{"formula": "kotoite-type magnesium orthoborate", "case": "holes in the valence band", "xc": "r2SCAN + SOC", "maximum PF/τ at 300 K [×10¹⁰ W/(m K² s)]": 19, "maximum PF/τ at 600 K [×10¹⁰ W/(m K² s)]": 34, "maximum PF/τ at 900 K [×10¹⁰ W/(m K² s)]": 39}
{"formula": "Rb₄Y₃PuO₈", "sg": "R3̄m", "xc": "r2SCAN shifted to the HSE06 gap", "refractive index n (λ → ∞)": 1.88, "high-frequency dielectric constant": 3.53, "index of refraction at 589 nm": 1.97, "birefringence in the long-wavelength limit": 0.086, "birefringence Δn at 589 nm": 0.108, "direct absorption edge (α = 1 μm⁻¹) [eV]": 2.31}
{"formula": "ReMo₂S₃Se₂Te", "sg": "Cm", "xc": "rVV10", "remark": "doubtful: the cell and its end members may not have kept one structure", "enthalpy of mixing ΔH_mix from the Cm end members Mo₃S₃Se₂Te and Re₃S₃Se₂Te [meV atom⁻¹]": 24.34}
{"formula": "Mg₄GeSi", "sg": "R3̄m", "case": "evaluated at temperature T = 300 K", "xc": "r2SCAN", "wavenumber below which vibrational modes carry 50% of the heat current [cm⁻¹]": 82, "wavenumber below which vibrational modes carry 90% of the heat current [cm⁻¹]": 219}
{"formula": "CoNi₃Ga₄", "sg": "I4/mmm", "xc": "r2SCAN", "largest sphere-integrated spin magnetisation [μ_B]": 1.28}
{"formula": "KTe", "sg": "Pbam", "case": "-2.4% biaxial strain in the (001) plane, other dimensions held", "xc": "LDA", "strain energy per atom [meV atom⁻¹]": 6.227, "half-trace of the in-plane stress tensor (compression negative) [GPa]": -1.366}
{"formula": "amorphous Al2SiO5", "case": "interstitial H, mean over sites, Fermi level at the valence band's top, against H2 molecules", "xc": "r2SCAN", "remark": "the same calculation in HSE06 failed its lab check; a learned potential made the glass", "formation energy for q = +1 [eV]": -2.19, "formation energy for q = 0 [eV]": 1.93, "formation energy for q = -1 [eV]": 3.70}
{"formula": "AlB₅N₆", "sg": "R3", "xc": "PET-OMAD-S (machine-learned potential)", "remark": "without LO-TO splitting", "highest optical phonon frequency at Γ [cm⁻¹]": 1052}
{"formula": "Rb₂InGaH₄", "sg": "Amm2", "xc": "PBEsol", "remark": "doubtful: two programs disagree under PBEsol", "mean electronic dielectric constant ε∞": 6.122, "mean long-wavelength refractive index": 2.474}
{"formula": "SnSe (010) (Cmcm)/hexagonal WSe₂ (0001) stack", "xc": "r2SCAN+rVV10 with HSE06 band edges", "valence band discontinuity ΔEv (positive if higher in SnSe) [eV]": 0.682, "conduction band discontinuity ΔEc (positive if higher in SnSe) [eV]": -0.244}
{"formula": "CrGeO₄", "sg": "P4̄2₁m", "xc": "PBEsol", "formation energy [eV atom⁻¹]": -1.87}
{"formula": "ScSn", "sg": "Cmcm", "xc": "r2SCAN", "bulk modulus B [GPa]": 76}
{"formula": "GeSb₂Te₄ (GST124)", "sg": "Pbam", "case": "conduction-band electrons", "xc": "HSE06 + SOC", "thermoelectric power at 900 K and a carrier density of 1e+18 cm⁻³ [μV K⁻¹]": -58, "thermoelectric power at 900 K and a carrier density of 1e+19 cm⁻³ [μV K⁻¹]": -150, "thermoelectric power at 900 K and a carrier density of 1e+20 cm⁻³ [μV K⁻¹]": -220, "thermoelectric power at 900 K and a carrier density of 1e+21 cm⁻³ [μV K⁻¹]": -91}
{"formula": "epsilon-iron monosilicide(210) surface", "sg": "P2₁3", "xc": "r2SCAN", "work function Φ [eV]": 4.72}
{"formula": "NbPd₂", "sg": "Immm", "case": "P = 6 GPa", "xc": "PBEsol", "lowest optical-branch frequency at the BZ center (negative for an imaginary mode) [cm⁻¹]": 143.9}
{"formula": "Zr₃MoN₅", "sg": "Pnma", "xc": "r2SCAN", "formation energy [eV atom⁻¹]": -1.47}
{"formula": "Li₃HoSb₂", "sg": "P3̄m1", "case": "Li on the Ho site (Li(Ho)), under the most favorable growth conditions for the defect", "xc": "r2SCAN with HSE06 band edges", "remark": "further charges may be stable", "defect formation energy at mid-gap [eV]": 0.12}
{"formula": "Ti₂IrAl₃", "sg": "Cmmm", "xc": "PBEsol+DMFT", "largest screened d-shell local moment in the paramagnetic phase [μ_B]": 0.226, "largest instantaneous d-shell moment m_inst [μ_B]": 1.640, "quasiparticle mass enhancement 1/Z": 1.208}
{"formula": "GaZr/a-Al₂O₃ gate stack", "xc": "r2SCAN", "remark": "a learned potential made the glass", "vacuum work function of the separated metal slab [eV]": 3.73, "work per unit area to separate the interface without relaxation [J m⁻²]": 1.70}
{"formula": "BaLaAuTe₃", "sg": "Cmcm", "xc": "r2SCAN + SOC", "remark": "The undoped crystal's own electrons and holes change the coefficient by 10 μV/K or more up to 10¹⁸ per cm³ at 900 K, and the second set's often at heavier doping and lower temperature too. Those values hang on the gap, and on giving electrons and holes the same relaxation time. r2SCAN usually makes a gap too narrow. HSE06 gives these bands a gap of 1.17 eV", "Seebeck coefficient S of the undoped material at 600 K [μV K⁻¹]": 122, "Seebeck coefficient S of the undoped material at 900 K [μV K⁻¹]": 37}
{"formula": "MgIrRhAl", "sg": "F4̄3m", "xc": "MACE-MPA-0 (machine-learned potential)", "lowest optical-branch frequency at the BZ center (negative for an imaginary mode) [cm⁻¹]": 167.5}
{"formula": "K₂ZrAs₂S₆", "sg": "P3̄", "xc": "r2SCAN+rVV10", "shear modulus of elasticity [GPa]": 18.9, "Young's modulus [GPa]": 48.2, "Poisson coefficient": 0.28, "D_calc [g/cm³]": 3.04, "bulk modulus under hydrostatic loading [GPa]": 33.4, "universal anisotropy index A^U": 0.71}
{"formula": "Mn5ZnGa4", "sg": "P4/mmm", "case": "+0.8% biaxial strain in the (001) plane", "xc": "r2SCAN", "calculated energy band gap [eV]": 0.00}
{"formula": "CuCoCl₃", "sg": "C2/m", "xc": "r2SCAN+U+rVV10", "magnetization M [μB/atom]": 0.00}